With G₀W₀@HSE06, we obtain for TlCd5O(OH)6F5 (space group #6) a minimum direct G0W0 band gap (HSE06 starting point) of 3.81 eV and an excess of the smallest direct quasiparticle bandgap over the fundamental one in one-shot GW from HSE06 of 0.00 eV.